| Formula | Symmetry | Case | experiment | Functional | Remark | Result |
|---|---|---|---|---|---|---|
| SrCaNb2O6 | Pmc21 | - | - | r²SCAN | - | ρ 5.37 g/cc; decomposition energy ΔE$_{d}$ (compound minus competing phases) 56 meV atom⁻¹; energy of cohesion 6.44 eV per atom; density of states at the Fermi level 0.30 per eV per atom |
| Y-Au compound YAu$_{2}$ | I4/mmm, #139 | in the ScAu$_{2}$ lattice | - | PET-OMAD-S (machine-learned potential) | - | lowest zone-center optical phonon frequency (negative if imaginary) 116.3 1/cm |
| scandium gallium nitride Sc$_{2}$GaN$_{3}$ | I4/mmm, #139 | - | - | PBEsol on HSE06 bands with spin–orbit coupling | - | isotropically averaged electron mobility μ$_{e}$ at room temperature 236.3 cm2/V·s; basal-plane electron mobility at room temperature 344.3 cm2/V·s; electron mobility (∥ c, 300 K) 20.20 cm2/V·s; longitudinal electron mobility (parallel to stress, 300 K) 20.20 cm2/V·s; electron mobility μ$_{e}$ at room temperature averaged over directions normal to the stress axis 344.3 cm2/V·s; directionally averaged hole mobility at room temperature 165.0 cm2/V·s |
| cerium yttrium arsenide CeYAs | I4/mmm, #139 | - | - | r²SCAN | - | maximum local magnetic moment 0.77 Bohr magnetons; saturation magnetic polarisation J$_{s}$ 0.00 T; absolute spin polarisation at the Fermi level 0.0 %; energy of the lowest non-ferromagnetic order relative to the ferromagnetic state -7 meV per magnetic atom |
| K2NiF4-type Sr$_{2}$FeO$_{4}$ | - | - | - | r²SCAN | the magnetic order is undecided | magnetic moment per atom 0.5 μ_B/atom |
| scandium hafnium zirconium nitride ScHf$_{2}$ZrN$_{4}$ | P4/mmm, #123 | - | - | PBEsol | - | ρ(300 K) 10 μΩ-cm |
| fcc palladium | - | under uniaxial strain of +2.4% in the [001] direction, other dimensions fixed | unstrained Pd (Fm-3m): resistivity 10.73 μΩ cm (polycrystal, 298 K) | r²SCAN | - | ρ(300 K) 11 μΩ-cm |
| yttrium nickel gallium germanide YNiGa$_{4}$Ge$_{2}$ | R-3m, #166 | - | - | r2SCAN+rVV10, from the optical spectrum | - | intraband plasma frequency 3.81 eV |